Compound	Space group	Method	Remark	Result
Ba4I2STe	Imma	GGA-PBEsol	-	volume of the conventional unit cell 1234 Å³; number of formula units Z 4; volume per atom 38.55 Å³
Ba2H3In3Sn3Sr	R3	DFT-LDA	-	cell volume V (hexagonal axes) 864.7 Å³; number of formula units Z 3
Al4Ga4Mn4Y	I4/mmm	r²SCAN	-	unit cell volume (Z = 2) 405.1 Å³; volume per atom 15.58 Å³
MoN7Ti4V2	R3m	GGA-PBE	-	volume of the unit cell (hexagonal axes, Z = 3) 394.8 Å³
Cu2RhPt	P3m1	GGA-PBEsol	-	conventional cell volume 105.4 Å³; number of atoms in the cell 8; volume per atom 13.17 Å³
BaMn4O12Sr3	P-6m2	r2SCAN+U	-	unit cell volume 239.2 Å³; number of atoms in the cell 20
Ga2AlPSe3	Cm	TM	-	unit-cell volume (14 atoms) 321.9 Å³
copper(I) sulfide	Pn-3m	DFT-LDA	-	unit-cell volume 112.4 Å³; number of atoms in the cell 6
ZrTi3CrMn3Fe4	Pm	r²SCAN	-	unit cell volume 169.0 Å³; number of atoms in the cell 12
AlBeGaO4	Pnma	r²SCAN	-	unit cell volume 240.0 Å³; number of formula units Z 4
B2 BeCo	-	GGA-PBE	-	cell volume V 17.39 Å³; number of atoms in the cell 2
C30H20Co2N6O8	P-1	r2SCAN+rVV10	-	unit cell volume (66 atoms) 637.6 Å³
GaIn2PSb2	C2/m	GGA-PBE	-	cell volume 648.8 Å³; number of atoms in the cell 24; volume per atom 27.03 Å³
Li2BC2	I4/mmm	r2SCAN+SOC	-	cell volume V 97.50 Å³; number of formula units Z 2
Al2As5Ga3	Cm	r²SCAN	-	unit cell volume 456.0 Å³; number of formula units Z 2; volume per atom 22.80 Å³
CuZnZr2	P4/mmm	HSE	-	unit cell volume 71.92 Å³; number of formula units Z 1; volume per atom 17.98 Å³
Ca3O7Ti2	Imm2	MACE-MPA-0 (machine-learned potential)	-	unit cell volume (24 atoms) 299.1 Å³; volume per atom 12.46 Å³
Ti5Ag3	P-4m2	EAM (force field)	-	conventional cell volume (Z = 1) 145.9 Å³
Al5W	P6322	GGA-PBEsol	-	cell volume 182.3 Å³; number of formula units Z 2
CuAlSn2O6	R3	rigid-ion Morse (force field)	-	cell volume (hexagonal axes) 310.6 Å³; number of atoms in the cell 30
InIrS3	I41/amd	r2SCAN+rVV10	-	cell volume 1655 Å³; number of atoms in the cell 80
CdN2Zr	P3m1	HSE	-	cell volume V (4 atoms) 55.06 Å³; volume per atom 13.77 Å³
S5Se3Sn4	Cm	MACE-MPA-0 (machine-learned potential)	-	unit-cell volume (24 atoms) 608.0 Å³
Br3RbTl	P-1	r2SCAN+rVV10	-	unit cell volume 655.8 Å³; number of atoms in the cell 20
MoTa4V	Amm2	TM	-	volume of the conventional unit cell 201.0 Å³; number of formula units Z 2
Co2Ge6Mn3Ni	Cmmm	GGA-PBEsol	-	unit cell volume 334.5 Å³; number of atoms in the cell 24; volume per atom 13.94 Å³
Ba4PbO5	I4/mmm	SevenNet-0+D3(BJ) (machine-learned potential)	-	unit cell volume (Z = 2) 415.7 Å³
AgGaSTe	I212121	PET-OMAD-S (machine-learned potential)	-	unit cell volume 400.3 Å³; number of formula units Z 4
CuP3Ti2	P-4m2	r²SCAN	-	unit cell volume 86.81 Å³; number of formula units Z 1
Al2AuCuTa8	P422	GGA-PBEsol	-	unit cell volume 201.4 Å³; number of atoms in the cell 12
Au3NbSe3Te	R3m	MS1	-	conventional cell volume (hexagonal axes) 665.5 Å³; number of atoms in the cell 24
MnCo2In3	Cmmm	HSE	doubtful: the cell isn't fully relaxed	conventional cell volume 233.8 Å³; number of atoms in the cell 12